Simulation summary

According to r2SCAN+SOC, Li2PtSn in F-43m, No. 216 has a theoretical band gap E_g of 0.0 eV.
At the r2SCAN+rVV10 level, AgCuCdGeSe4 in I-4 shows a theoretical band gap E_g of 0.1 eV.
According to r2SCAN+rVV10, TlGa2I3 in I4/mmm, No. 139 has a theoretical band gap E_g of 1.8 eV.
At the DFT (LDA) level, Au5Al in Cmmm shows a theoretical band gap E_g of 0.0 eV.